Within MACE-MPA-0 (machine-learned potential), CaCu3Sn4O12 in Im-3, #204 is found to have a cell volume V (40 atoms) of 468.2 Å³ and a volume per atom of 11.71 Å³.
Within PET-OMat-S (machine-learned potential), zinc-blende cadmium oxide is found to have a cell volume V (Z = 4) of 136.8 Å³.
RbFeO3 in R-3m, #166 was studied in DFT-PBEsol, where its cell volume V (hexagonal axes) equals 407.2 Å³ and its number of formula units Z equals 6.
Ba3PtAu2As3 in R32, #155 was studied in SCAN+rVV10, where its cell volume V (hexagonal axes, 27 atoms) equals 711.7 Å³.
Within PW91, Sr2LaRuO6 in R-3 (remark: not the ground state) is found to have a cell volume V (hexagonal axes, Z = 3) of 451.5 Å³.
IrPtSi2 in Pmm2, #25 was studied in DFT-PBE, where its cell volume V equals 57.51 Å³, its number of atoms in the cell equals 4 and its volume per atom equals 14.38 Å³.
Within rev-vdW-DF2, HfPtSe4 in P-3m1 is found to have a cell volume V (Z = 1) of 139.2 Å³.
zinc-blende InP in F-43m was studied in SevenNet-0+D3(BJ) (machine-learned potential), where its cell volume V (8 atoms) equals 204.2 Å³.
Within r²SCAN+rVV10, Y3AuO in Pnma is found to have a cell volume V (20 atoms) of 419.4 Å³.
AlGe2MoN5 in Cmc21, #36 was studied in DFT-r2SCAN, where its cell volume V equals 784.8 Å³, its number of formula units Z equals 8 and its volume per atom equals 10.90 Å³.
Within DFT-r2SCAN, Sc4In2O9 in P-3c1, #165 is found to have a cell volume V of 361.5 Å³ and a number of formula units Z of 2.
Within DFT (LDA), Rb2MgZn2Se4 in C2/m, #12 is found to have a cell volume V of 443.8 Å³ and a number of formula units Z of 2.
Within Stillinger-Weber (force field), ZnHg2S2Se in P1, #1 is found to have a cell volume V of 291.3 Å³ and a number of formula units Z of 2.
Within DFT-PBEsol, Zr2TiIr2In3 in Amm2, #38 is found to have a cell volume V (16 atoms) of 302.1 Å³.
CsSnI2Cl in Cm, #8 was studied in DFT-r2SCAN, where its cell volume V (Z = 2) equals 444.7 Å³.
sodium triniobate in C2/c, #15 was studied in DFT-PBEsol, where its cell volume V (Z = 4) equals 584.2 Å³ and its volume per atom equals 12.17 Å³.
Within r²SCAN+D4, LuScC in R3m, #160 is found to have a cell volume V (hexagonal axes, 9 atoms) of 170.7 Å³.
Within DFT-PBE, Tm2Ni12As7 in P-6, #174 is found to have a cell volume V (21 atoms) of 287.7 Å³.
Within DFT-r2SCAN, Y3In11 in Immm, #71 is found to have a cell volume V (Z = 2) of 724.6 Å³.
KCaPO4 in P21/c was studied in SG4, where its cell volume V (Z = 8) equals 957.7 Å³.
Within r²SCAN+U, Li2Mn2Si2O7 in Ama2, #40 is found to have a cell volume V of 565.2 Å³, a number of atoms in the cell of 52 and a volume per atom of 10.87 Å³.
wurtzite beryllium oxide was studied in vdW-DF2, where its cell volume V (Z = 2) equals 28.80 Å³.
Ta8Au in C2/m was studied in EAM (force field), where its cell volume V (18 atoms) equals 327.6 Å³ and its volume per atom equals 18.20 Å³.
Within DFT-r2SCAN, GeTiO3 in P4mm, #99 is found to have a cell volume V (5 atoms) of 62.98 Å³.